Computed values

V2RuPd6 in C2/m / r²SCAN / V-site V$_{zz}$: 1.30 ×10²¹ V/m² / EFG asymmetry parameter η at the V site: 0.83 / V quadrupolar coupling constant C$_{Q}$ (absolute value): 1.64 MHz / highest NQR transition frequency for V: 0.325 MHz / Ru-site V$_{zz}$: -4.53 ×10²¹ V/m² / EFG asymmetry parameter η at the Ru site: 0.01
InPdBaSi$_{2}$ in I4mm, tetragonal / r²SCAN / V/N: 22.5 Å^3/atom
stannite ZnCu$_{2}$SiTe$_{4}$, external pressure of 6 GPa / HSE06 / lowest optical-branch frequency at the BZ center (negative for an imaginary mode): 45.52 cm^-1
pyrochlore Bi$_{2}$Ru$_{2}$O$_{7}$(110) covered by face-centered cubic Pt(111), fit 2 / r2SCAN+rVV10 / work of separation: 2.09 J/m2 / minimum interfacial distance: 2.04 Å / V$_{CPD}$: 1.45 eV
GaAuMn$_{4}$N$_{2}$ in P-6m2, hexagonal / r²SCAN / Mn 3d partial density of states at the Fermi level per eV per Mn atom: 0.47 / Au 5d partial density of states at the Fermi level per eV per Au atom: 0.11 / Ga 4s partial density of states at the Fermi level per eV per Ga atom: 0.11 / Ga 4p partial density of states at the Fermi level per eV per Ga atom: 0.38 / N 2p partial density of states at the Fermi level per eV per N atom: 0.23
ZnCu$_{2}$Pt$_{3}$ in P-3m1, trigonal / r²SCAN / second-order elastic constant C$_{11}$: 329 GPa / second-order elastic constant C$_{12}$: 167 GPa / second-order elastic constant C$_{13}$: 135 GPa / second-order elastic constant C$_{33}$: 359 GPa / second-order elastic constant C$_{44}$: 49.8 GPa / second-order elastic constant C$_{14}$: 43.6 GPa
V3OF11 in P1 / r2SCAN+U+rVV10 / closest V–O contact distance: 1.60 Å / closest V–F contact distance: 1.71 Å
Au2HfIn in Fm-3m / PBEsol with spin–orbit coupling / relative increase in electrical resistivity with temperature at 300 K: 0.34 % per K / 77 K resistivity: 5.0 μΩ-cm / electrical resistivity ρ at 300 K of a 8 nm wire oriented along the most favourable of the three axes: 35 μΩ-cm / current-weighted average electron MFP ⟨ℓ⟩ at 300 K: 6.6 nm / Drude lifetime τ$_{D}$ at T = 300 K: 7.3 fs / κ$_{el}$ at 300 K from the Wiedemann–Franz relation: 34 W/m-K
barium samarium platinum oxide BaSm2PtO5 in P4/mbm / r²SCAN / Ba phonon band center: 92 cm^-1 / Sm phonon band center: 143 cm^-1 / Pt phonon band center: 158 cm^-1 / O phonon band center: 383 cm^-1
(001)-oriented Al$_{3}$CuAs$_{2}$Se$_{2}$ surface in P-4m2, tetragonal, terminated by half a layer of Cu, with Se beneath, from the bulk band edges / r²SCAN / valence band maximum below the vacuum level: 4.89 eV
MoInSbO$_{6}$ in P4$_{2}$nm, tetragonal / r²SCAN / rms vibrational amplitude of indium along a single axis at T = 298 K: 0.062 Å / rms vibrational amplitude of molybdenum along a single axis at T = 298 K: 0.055 Å / rms vibrational amplitude of antimony along a single axis at T = 298 K: 0.054 Å / rms vibrational amplitude of oxygen along a single axis at T = 298 K: 0.076 Å
ScV2Al20 in Fd-3m, dilute Sn solute / r²SCAN (remark: it replaces Al) / solution energy at the solubility limit: 0.44 eV / volume difference relative to the pure host: 8.0 Å³ per solute atom